Computed values

formula & space group & method & result \\
\hline
K2NiF4-type calcium orthosilicate & I4/mmm & rigid-ion Morse (force field) & volume of the conventional unit cell (Z = 2) 154.0 Å³; volume per atom 11.00 Å³ \\
ordered As0.5P0.5Bi2 & Cm & r2SCAN+D3(BJ) & cell volume V (12 atoms) 371.6 Å³ \\